We ran DD-RSH-CAM on S vacancy in ZnP2S6 (space group C2/c) (site 8f at 0.13 0.29 0.1) (remark: further charges may be stable) and found that its E(0/2+) - E_VBM is 1.25 eV and its E_CBM - E(0/2+) is 2.35 eV.

When a La_Hf-Zr_Hf pair in polar orthorhombic hafnium(IV) oxide (space group Pca21) is calculated with PBE0 (remark: the host may rearrange around La_Hf–Zr_Hf(+1); the host may rearrange around La_Hf–Zr_Hf(+2)), the E(+/2+) - E_VBM is 0.78 eV.

We ran r²SCAN with HSE06 band edges on a V_Ga center in ordered GaAs0.75P0.25 (space group P-43m) and found that its E(3-/2-) - E_VBM is 0.80 eV and its E_CBM - E(3-/2-) is 0.87 eV.

When As on Al's site in InAl3As4 (space group P-43m) is calculated with DFT-HSE06, the E(+/2+) - E_VBM is 0.63 eV, the E_CBM - E(+/2+) is 1.55 eV, the E(0/+) - E_VBM is 1.03 eV, the E_CBM - E(0/+) is 1.14 eV, the E(-/0) - E_VBM is 2.08 eV and the E_CBM - E(-/0) is 0.10 eV.

We ran DD-RSH-CAM on a C_P center in ordered ZnSn0.5Si0.5P2 (space group I-4) and found that its E(-/0) - E_VBM is 0.04 eV and its E_CBM - E(-/0) is 1.99 eV.

We ran r²SCAN with HSE06 band edges on Nb on Ti's site in Y4Ti3GeO14 (space group R-3m) and found that its E(-/0) - E_VBM is 3.85 eV and its E_CBM - E(-/0) is 0.64 eV.

When a P_Si center in GeSiS3 (space group P21/c) is calculated with DFT-HSE06, the E(-/+) - E_VBM is 1.68 eV and the E_CBM - E(-/+) is 1.22 eV.